Simulation summary

r²SCAN shifted to the HSE06 gap gives NaCuRhF$_6$ (P4$_2$nm) a direct absorption edge (α = 1 μm⁻¹) of 3.21 eV, a computed absorption threshold measured from the band-gap energy of 0.00 eV, a direct absorption edge (α = 10 μm⁻¹) of 3.24 eV, an absorption coefficient at 589 nm from direct transitions of 0.00 per μm and a limiting efficiency of a 0.5-micrometre-thick solar cell based on the direct absorption spectrum of 2.8 %.
r²SCAN shifted to the HSE06 gap predicts that Sr6(BP4O16)(PO4) (I-4c2) has a direct absorption edge (α = 1 μm⁻¹) of 7.50 eV, a computed absorption threshold measured from the band-gap energy of 0.90 eV, a direct absorption edge (α = 10 μm⁻¹) of 8.70 eV, an absorption coefficient at 589 nm from direct transitions of 0.00 per μm and a limiting efficiency of a 0.5-micrometre-thick solar cell based on the direct absorption spectrum of 0.0 %.